First-principles data

r2SCAN run on triclinic Sc2ZrMoN4 (P-1) finished: unit-cell volume (Z = 2) = 178.4 Å³